DFT results

Task: estimate the r2SCAN+rVV10 result for MgScPdSn (F-43m).
Answer: unit cell volume (16 atoms) 306.8 Å³

Q: What does r2SCAN give for ZnAuAlTe4 (I-4)?
A: The volume of the conventional unit cell (Z = 2) is 422.8 Å³.

Q: What does r2SCAN+U give for NiPtO3 (P2_1/c)?
A: The cell volume is 414.4 Å³ and the number of formula units Z is 8.

Q: What does r2SCAN+U give for CuVF3 (P4mm)?
A: The conventional cell volume (80 atoms) is 1121 Å³ and the volume per atom is 14.01 Å³.

Q: What does PBE+D3 give for Li7Cu2N3 (R-3m)?
A: The volume of the conventional unit cell (hexagonal axes, 36 atoms) is 384.4 Å³.

Task: estimate the r2SCAN+rVV10 result for β-dipotassium ditelluride.
Answer: volume of the unit cell (8 atoms) 324.8 Å³ and volume per atom 40.60 Å³

Q: What does LDA give for Rb3Au3Zn4 (P-3m1)?
A: The cell volume (10 atoms) is 273.2 Å³.

Q: What does MACE-MPA-0 (machine-learned potential) give for RuRhAgCu (F-43m)?
A: The cell volume is 235.5 Å³, the number of atoms in the cell is 16 and the volume per atom is 14.72 Å³.